Computed values

At the r2SCAN+rVV10 shifted to the HSE06 gap level, rhombohedral Sb2Se3 (R-3m) shows a refractive index at 589 nm (across c) of 5.74 and a refractive index at 589 nm (along c) of 5.36. Experimentally, Sb2Se3 (Pnma) has a refractive index of 4.939 (at 800 nm, crystalline state, ellipsometry).